When MgBa2As2 (space group Cmc2_1, orthorhombic) is calculated with r2SCAN+rVV10, the isochoric heat capacity (50 K) is 53.5 J/(mol K), the isochoric heat capacity (100 K) is 93.0 J/(mol K), the isochoric heat capacity (200 K) is 114.5 J/(mol K), the isochoric heat capacity (298 K) is 120.0 J/(mol K), the isochoric heat capacity (600 K) is 123.5 J/(mol K) and the isochoric heat capacity (1000 K) is 124.5 J/(mol K).